Calculated properties

We ran r2SCAN with HSE06 band edges on a F self-interstitial (F$_\text{i}$) in Mg$_3$Ba$_2$F$_{10}$ (C2/m, monoclinic) and found that its ε(+1/0) − E$_v$ is 1.25 eV, its E$_c$ − ε(+1/0) is 8.23 eV, its ε(0/−1) − E$_v$ is 2.06 eV and its E$_c$ − ε(0/−1) is 7.42 eV.

When ZrK$_2$GeS$_5$ (Cmc2$_1$, orthorhombic) is calculated with r2SCAN+rVV10 shifted to the HSE06 gap, the real part of the refractive index for E ∥ a at 589 nm is 2.44, the refractive index n along [010] at λ = 589 nm is 2.42 and the refractive index n$_c$ at 589 nm is 2.32.